Simulation summary

Q: What does rSCAN give for Ca2HfTiO6 (space group P4/mbm) (remark: doubtful: it includes the strain energy of another functional's geometry)?
A: The ΔE vs. I4/m order is 3.958 meV/atom.